Simulation summary

compound & space group & measured & theory & remark & result \\
\hline
CoSc2O4 & Fd-3m & - & r2SCAN+U & - & energy above the ground-state hull 35 meV per atom; D_calc 4.22 g/cc \\
SrCo2(AsO4)2 & R-3 & - & r2SCAN+U & - & energy above the ground-state hull 19 meV per atom; D_calc 5.04 g/cc \\
NaPuCl6 & P-31m & - & r2SCAN+rVV10 & - & energy above the ground-state hull 102 meV per atom; E_coh per atom 3.39 eV atom⁻¹; D_calc 3.33 g/cc; formation energy E_f calculated with spin–orbit coupling (SOC) -1.854 eV atom⁻¹ \\
Sr4V4O11 & Pm & - & r2SCAN+U & - & energy above the ground-state hull 31 meV per atom; D_calc 5.13 g/cc \\
Rb2VCl4F & P4/mmm & - & r2SCAN+U+rVV10 & - & energy above the ground-state hull 1 meV per atom; D_calc 2.90 g/cc \\
SrYNpO6 & P-31c & - & DFT-r2SCAN & - & energy above the ground-state hull 96 meV per atom; E_coh per atom 6.21 eV atom⁻¹; D_calc 5.81 g/cc; formation energy E_f calculated with spin–orbit coupling (SOC) -3.225 eV atom⁻¹ \\
SrAlON & Pca21 & - & DFT-r2SCAN & - & energy above the ground-state hull 89 meV per atom; E_coh per atom 5.47 eV atom⁻¹; D_calc 4.22 g/cc \\
Sr5RhCl5 & C2/m & - & r2SCAN+rVV10 & - & energy above the ground-state hull 82 meV per atom; E_coh per atom 3.98 eV atom⁻¹; D_calc 3.39 g/cc \\
SrZn2(AsO4)2 & P21/c & - & DFT-r2SCAN & - & energy above the ground-state hull 0.0 meV per atom; E_coh per atom 4.44 eV atom⁻¹; D_calc 4.24 g/cc \\
Ge3TeSe2 & Cmc21 & - & r2SCAN+rVV10 & - & energy above the ground-state hull 149 meV per atom; E_coh per atom 3.38 eV atom⁻¹; D_calc 4.54 g/cc; formation energy E_f calculated with spin–orbit coupling (SOC) -0.031 eV atom⁻¹ \\
YBi15Ti12O48 & P1 & - & DFT-r2SCAN & - & energy above the ground-state hull 0.0 meV per atom; E_coh per atom 5.42 eV atom⁻¹; D_calc 7.77 g/cc; formation energy E_f calculated with spin–orbit coupling (SOC) -2.283 eV atom⁻¹ \\
Na3LaNd2Te6 & C2/m & - & r2SCAN+rVV10 & 4f levels left out & energy above the ground-state hull 0.0 meV per atom; D_calc 5.25 g/cc; formation energy E_f calculated with spin–orbit coupling (SOC) -1.588 eV atom⁻¹ \\
Cs2NbBr6 & Fm-3m & - & r2SCAN+rVV10 & - & energy above the ground-state hull 0.0 meV per atom; E_coh per atom 3.51 eV atom⁻¹; D_calc 4.56 g/cc \\
Na6CuF8 & I4/mmm & - & r2SCAN+U & - & energy above the ground-state hull 12 meV per atom; D_calc 3.06 g/cc \\
Mn3PSe8 & R-3m & - & r2SCAN+rVV10 & - & energy above the ground-state hull 34 meV per atom; E_coh per atom 3.48 eV atom⁻¹; D_calc 5.34 g/cc \\
LiMgF3 & R3c & - & DFT-r2SCAN & - & energy above the ground-state hull 13 meV per atom; E_coh per atom 4.74 eV atom⁻¹; D_calc 2.97 g/cc \\
(NH4)2ZnF4 & P21/c & - & r2SCAN+rVV10 & - & energy above the ground-state hull 0.0 meV per atom; E_coh per atom 3.54 eV atom⁻¹; D_calc 2.60 g/cc \\
C12H13FO4 & P21 & - & r2SCAN+rVV10 & - & energy above the ground-state hull 211 meV per atom; E_coh per atom 4.88 eV atom⁻¹; D_calc 1.48 g/cc \\
GST124 & R3m & GeSb2Te4 (phase not stated): formation enthalpy = -92 kJ/mol; GeSb2Te4 (stable, layered, R-3m): density = 6.467 g/cm³ (calculated from lattice parameters) & r2SCAN+rVV10 & - & energy above the ground-state hull 17 meV per atom; E_coh per atom 2.91 eV atom⁻¹; D_calc 6.23 g/cc; formation energy E_f calculated with spin–orbit coupling (SOC) -0.088 eV atom⁻¹ \\
C12H11NO3 & P-1 & - & r2SCAN+rVV10 & - & energy above the ground-state hull 188 meV per atom; E_coh per atom 5.12 eV atom⁻¹; D_calc 1.53 g/cc \\
Rb4SrNp3O12 & Im-3m & - & r2SCAN+U & - & energy above the ground-state hull 0.0 meV per atom; D_calc 6.69 g/cc \\
KBaUCl6 & P-31c & - & r2SCAN+U & - & energy above the ground-state hull 79 meV per atom; D_calc 3.22 g/cc \\
RbCrH2F6 & C2/c & - & r2SCAN+U+rVV10 & - & energy above the ground-state hull 45 meV per atom; D_calc 3.22 g/cc \\
Pb2Br3Cl & P3m1 & - & r2SCAN+rVV10 & - & energy above the ground-state hull 64 meV per atom; E_coh per atom 3.10 eV atom⁻¹; D_calc 5.62 g/cc; formation energy E_f calculated with spin–orbit coupling (SOC) -1.005 eV atom⁻¹ \\